BaAu5 in P6/mmm | GGA-PBE | conventional cell volume (6 atoms) 137.0 Å³
Ge in P6/mmm | GGA-PBE | conventional cell volume 19.37 Å³ | number of atoms in the cell 1
CdAl in Fd-3m | GGA-PBEsol | conventional cell volume (Z = 8) 315.7 Å³
Cd5ZnSe3Te3 in Pm | Stillinger-Weber (force field) | conventional cell volume 357.1 Å³ | number of formula units Z 1 | volume per atom 29.75 Å³
NbTi2ZrN4 in P4mm | GGA-PBE | conventional cell volume (8 atoms) 84.89 Å³
AgBa2Sb in Fm-3m | r²SCAN | conventional cell volume (16 atoms) 577.6 Å³
Zr3CN in R-3 | PET-OMat-S (machine-learned potential) | conventional cell volume (hexagonal axes) 449.3 Å³ | number of atoms in the cell 30
FeHfSb3 in Pbcm | GGA-PBE | conventional cell volume 420.4 Å³ | number of atoms in the cell 20
CrNbC2 in P-6m2 | PET-MAD-S 1.6 (machine-learned potential) | conventional cell volume 39.95 Å³ | number of atoms in the cell 4 | volume per atom 9.988 Å³
Al3Co in P6_3/mmc | GGA-PBEsol | conventional cell volume (Z = 2) 110.6 Å³ | volume per atom 13.82 Å³
AlCsP2Se6S in C2 | r2SCAN+rVV10 | conventional cell volume (22 atoms) 614.7 Å³
Ga4Zn3Y in P4/mmm | r2SCAN+SOC | conventional cell volume 143.0 Å³ | number of formula units Z 1 | volume per atom 17.87 Å³
NbHfN2 in P-3m1 | SevenNet-0 (machine-learned potential) | conventional cell volume 90.78 Å³ | number of atoms in the cell 8
NbTiHf2C4 in P2/m | r²SCAN | conventional cell volume 92.64 Å³ | number of formula units Z 1 | volume per atom 11.58 Å³
hcp Sc | PET-OMAD-S (machine-learned potential) | conventional cell volume 47.26 Å³ | number of atoms in the cell 2
Ta10Ga6C in P-31m | r²SCAN | conventional cell volume (Z = 1) 268.8 Å³
Mg4CaGe3 in P4/mmm | r²SCAN | conventional cell volume 174.6 Å³ | number of atoms in the cell 8
Fe3Ti2Si4 in Cmce | r²SCAN | conventional cell volume (Z = 4) 452.2 Å³
AuRuF6 in C2/m | r2SCAN+rVV10 | conventional cell volume (Z = 2) 214.9 Å³
In3Ir3ZrHf2Mg3 in Imm2 | r²SCAN | conventional cell volume 426.5 Å³ | number of formula units Z 2 | volume per atom 17.77 Å³
Cd3STe2 in Imm2 | SOGGA | conventional cell volume (Z = 2) 364.9 Å³
InN | PBEsol+D3 | conventional cell volume (Z = 2) 62.54 Å³
Cu2Ni3Y in P6/mmm | HSE12s+SOC | conventional cell volume 83.25 Å³ | number of atoms in the cell 6
TeSe in P1 | r2SCAN+rVV10 | conventional cell volume (Z = 3) 181.0 Å³